{"compound": "SnSiO3", "space_group": "P2/c", "method": "r²SCAN+rVV10", "total spin moment per formula unit [μB]": 0.00}
{"compound": "FeCoNi", "space_group": "I4mm", "method": "LDA", "total spin moment per formula unit [μB]": 4.62}
{"compound": "high-temperature trivanadium pentoxide", "space_group": "C2/c", "method": "GAM", "total spin moment per formula unit [μB]": 5.00}
{"compound": "Co5Pt4", "space_group": "I4/mmm", "method": "r2SCAN", "total spin moment per formula unit [μB]": 11.56}